{"compound": "ZrMnGaC", "space_group": "P-6m2", "system": "on the lattice of TiMnGaC", "method": "PBEsol+DMFT", "γ [mJ/(mol K²)]": 10.996}
{"compound": "FeMnV6", "space_group": "P4/mmm, tetragonal", "method": "DFT (r2SCAN)", "energy above hull (E_hull) [meV per atom]": 32, "energy of cohesion [eV atom⁻¹]": 4.56, "density of states at the Fermi energy [per eV per atom]": 0.78, "Sommerfeld constant without mass enhancement [mJ/(mol K²)]": 14.80, "ρ [g/cm3]": 6.80}
{"compound": "Ga2MgNiRh4", "space_group": "P4/mmm, tetragonal", "method": "DFT (r2SCAN)", "energy above hull (E_hull) [meV per atom]": 6, "energy of cohesion [eV atom⁻¹]": 4.80, "density of states at the Fermi energy [per eV per atom]": 0.27, "Sommerfeld constant without mass enhancement [mJ/(mol K²)]": 5.20, "ρ [g/cm3]": 9.81}
{"compound": "CoMn4Ti5", "space_group": "P4/mmm, tetragonal", "system": "(110)-oriented surface, 4.2 Å thick", "method": "PBEsol+DMFT", "γ [mJ/(mol K²)]": 145.9}
{"compound": "In3La4Zn", "space_group": "P4/mmm, tetragonal", "method": "DFT (r2SCAN)", "energy above hull (E_hull) [meV per atom]": 18, "energy of cohesion [eV atom⁻¹]": 3.61, "density of states at the Fermi energy [per eV per atom]": 0.65, "Sommerfeld constant without mass enhancement [mJ/(mol K²)]": 12.24, "ρ [g/cm3]": 6.72}
{"compound": "AuNb5Ta6", "space_group": "Immm, orthorhombic", "method": "DFT (r2SCAN)", "energy above hull (E_hull) [meV per atom]": 35, "energy of cohesion [eV atom⁻¹]": 6.97, "density of states at the Fermi energy [per eV per atom]": 1.00, "Sommerfeld constant without mass enhancement [mJ/(mol K²)]": 28.2, "ρ [g/cm3]": 13.48, "energy of formation including the spin-orbit interaction [eV atom⁻¹]": -0.037}
{"compound": "Co2Ga4RuY", "space_group": "R-3m, rhombohedral", "system": "(10-10)-oriented surface, 3.5 Å thick", "method": "PBEsol+DMFT", "γ [mJ/(mol K²)]": 59.152}
{"compound": "AsPdS", "space_group": "Pmn2_1, orthorhombic", "method": "DFT (r2SCAN)", "energy above hull (E_hull) [meV per atom]": 26, "energy of cohesion [eV atom⁻¹]": 3.69, "density of states at the Fermi energy [per eV per atom]": 0.55, "Sommerfeld constant without mass enhancement [mJ/(mol K²)]": 3.90, "ρ [g/cm3]": 6.40}
{"compound": "Al4CoIr5", "system": "(110)-oriented film, thickness of about 8 Å, with substitution of the outermost Co by Rh", "method": "PBEsol+DMFT", "γ [mJ/(mol K²)]": 28.27}
{"compound": "F6MgNaZn", "space_group": "P4_2nm, tetragonal", "method": "DFT (r2SCAN)", "energy above hull (E_hull) [meV per atom]": 68, "energy of cohesion [eV atom⁻¹]": 3.82, "density of states at the Fermi energy [per eV per atom]": 0.77, "Sommerfeld constant without mass enhancement [mJ/(mol K²)]": 16.38, "ρ [g/cm3]": 3.53}
{"compound": "FeGa2Rh4Zn", "space_group": "P4/mmm, tetragonal", "method": "DFT (r2SCAN)", "energy above hull (E_hull) [meV per atom]": 0.0, "energy of cohesion [eV atom⁻¹]": 4.82, "density of states at the Fermi energy [per eV per atom]": 0.15, "Sommerfeld constant without mass enhancement [mJ/(mol K²)]": 2.88, "ρ [g/cm3]": 10.45}
{"compound": "Ge3MgPd4Y2", "space_group": "P-4m2, tetragonal", "method": "DFT (r2SCAN)", "energy above hull (E_hull) [meV per atom]": 63, "energy of cohesion [eV atom⁻¹]": 4.62, "density of states at the Fermi energy [per eV per atom]": 0.51, "Sommerfeld constant without mass enhancement [mJ/(mol K²)]": 12.0, "ρ [g/cm3]": 7.57}
{"compound": "Mg2P2Sr", "space_group": "P-3m1, trigonal", "method": "DFT (r2SCAN)", "CV,m at 50 K [J/(mol K)]": 21.0, "CV,m at 100 K [J/(mol K)]": 60.5, "CV,m at 200 K [J/(mol K)]": 100.0, "CV,m at 298 K [J/(mol K)]": 112.5, "CV,m at 600 K [J/(mol K)]": 121.5, "CV,m at 1000 K [J/(mol K)]": 123.5}
{"compound": "Cu2Sr", "space_group": "C2/m, monoclinic", "method": "DFT (r2SCAN)", "energy above hull (E_hull) [meV per atom]": 62, "energy of cohesion [eV atom⁻¹]": 3.20, "density of states at the Fermi energy [per eV per atom]": 0.49, "Sommerfeld constant without mass enhancement [mJ/(mol K²)]": 3.45, "ρ [g/cm3]": 5.52}
{"compound": "Ca6Mg23", "space_group": "Fm-3m, cubic", "method": "DFT (r2SCAN)", "energy above hull (E_hull) [meV per atom]": 6, "energy of cohesion [eV atom⁻¹]": 1.86, "density of states at the Fermi energy [per eV per atom]": 0.56, "Sommerfeld constant without mass enhancement [mJ/(mol K²)]": 38.3, "ρ [g/cm3]": 1.72}
{"compound": "Co2W", "space_group": "Fd-3m, cubic", "system": "at the lattice parameters of TaCo2", "method": "PBEsol+DMFT", "γ [mJ/(mol K²)]": 18.687}
{"compound": "IrNbTaTi", "space_group": "F-43m, cubic", "method": "DFT (r2SCAN)", "energy above hull (E_hull) [meV per atom]": 50, "energy of cohesion [eV atom⁻¹]": 7.07, "density of states at the Fermi energy [per eV per atom]": 0.74, "Sommerfeld constant without mass enhancement [mJ/(mol K²)]": 6.92, "ρ [g/cm3]": 13.22, "energy of formation including the spin-orbit interaction [eV atom⁻¹]": -0.536}
{"compound": "Fe2VAl", "space_group": "Fm-3m", "method": "DFT (r2SCAN)", "CV,m at 50 K [J/(mol K)]": 4.8, "CV,m at 100 K [J/(mol K)]": 31.2, "CV,m at 200 K [J/(mol K)]": 70.0, "CV,m at 298 K [J/(mol K)]": 84.4, "CV,m at 600 K [J/(mol K)]": 95.6, "CV,m at 1000 K [J/(mol K)]": 98.4}
{"compound": "Ag2CoSc3", "space_group": "P4/mmm, tetragonal", "method": "PBEsol+DMFT", "γ [mJ/(mol K²)]": 15.084}
{"compound": "antiperovskite BiMg3N", "method": "DFT (r2SCAN)", "softest optical mode frequency at q = 0 (negative if unstable) [cm^-1]": 141.8, "direction-averaged CLTE at 300 K [ppm/°C]": 14.05, "mean Gruneisen parameter ⟨γ⟩ (300 K)": 1.608, "Cp (300 K) [J/(mol K)]": 111.60, "entropy at 298.15 K [J/(mol K)]": 132.55}
{"compound": "LaY2AlO", "space_group": "P4/mmm", "method": "DFT (r2SCAN)", "energy above hull (E_hull) [meV per atom]": 58, "energy of cohesion [eV atom⁻¹]": 5.16, "density of states at the Fermi energy [per eV per atom]": 0.60, "Sommerfeld constant without mass enhancement [mJ/(mol K²)]": 7.10, "ρ [g/cm3]": 5.27}
{"compound": "Sc2C", "space_group": "Fd-3m", "method": "DFT (r2SCAN)", "energy above hull (E_hull) [meV per atom]": 0.0, "energy of cohesion [eV atom⁻¹]": 5.80, "density of states at the Fermi energy [per eV per atom]": 0.55, "Sommerfeld constant without mass enhancement [mJ/(mol K²)]": 3.87, "ρ [g/cm3]": 3.19}
{"compound": "Ba4Bi3NiO12", "space_group": "Im-3m, cubic", "method": "r2SCAN+U", "energy above hull (E_hull) [meV per atom]": 17, "density of states at the Fermi energy [per eV per atom]": 0.08, "Sommerfeld constant without mass enhancement [mJ/(mol K²)]": 3.6, "ρ [g/cm3]": 7.76, "energy of formation including the spin-orbit interaction [eV atom⁻¹]": -1.943}
{"compound": "As4CaCo4La", "space_group": "P4/mmm, tetragonal", "method": "DFT (r2SCAN)", "energy above hull (E_hull) [meV per atom]": 33, "energy of cohesion [eV atom⁻¹]": 4.32, "density of states at the Fermi energy [per eV per atom]": 0.49, "Sommerfeld constant without mass enhancement [mJ/(mol K²)]": 11.6, "ρ [g/cm3]": 7.07}